Compound  System  Functional  Remark  Most favorable charge state for all E_F from VBM to CBM [e]
wurtzite zinc monoxide  Zn-site Mg adjacent to Zn-site Si  hybrid DFT (HSE06)  shallow levels aren't counted  2
zinc-blende cadmium(II) telluride  Te-site I  hybrid DFT (HSE06)  shallow levels aren't counted  1